Calculated properties

With r2SCAN meta-GGA, we obtain for La3Cu3Au [Imm2] a total magnetization per formula unit of 0.6 μB.
With r2SCAN meta-GGA, we obtain for CsNbTe$_4$Zn [#82] a total spin moment per formula unit of 0.00 μB.
With HISS, we obtain for CuEu$_2$P$_2$Pd [#187] (remark: another spin order may be lower) a M$_{tot}$ of 13.86 μB per formula unit.
With r2SCANh, we obtain for O$_3$TiV [#148] a total magnetization per formula unit of 0.00 μB.